DFT results

Task: estimate the PET-OMat-S (machine-learned potential) result for Y5Bi4S (I4/m, tetragonal).
Answer: unit cell volume 594.0 Å³ and number of formula units Z 2

Q: What does r2SCAN+rVV10 give for MgIn2S4 (P3m1, trigonal)?
A: The unit cell volume (Z = 2) is 331.8 Å³ and the volume per atom is 23.70 Å³.

Task: estimate the MACE-MPA-0 (machine-learned potential) result for CaSeO4 (I4_1/a, tetragonal).
Answer: unit cell volume (Z = 4) 316.9 Å³ and volume per atom 13.21 Å³

Q: What does GGA-PBEsol give for LiTi4N4 (I4/m, tetragonal)?
A: The unit cell volume is 185.8 Å³ and the number of formula units Z is 2.

Q: What does r2SCAN+rVV10 give for Fr3BAsP (Cc, monoclinic)?
A: The unit cell volume (24 atoms) is 938.6 Å³ and the volume per atom is 39.11 Å³.

Q: What does GGA-PBEsol give for PtPdSn4 (P4/mmm)?
A: The unit cell volume is 134.5 Å³, the number of atoms in the cell is 6 and the volume per atom is 22.41 Å³.

Q: What does GGA-PBEsol give for PtInSn (Pmmn, orthorhombic)?
A: The unit cell volume is 262.5 Å³ and the number of atoms in the cell is 12.

Q: What does PET-OMat-S (machine-learned potential) give for V2Pd3 (I4/mmm)?
A: The unit cell volume (10 atoms) is 143.9 Å³.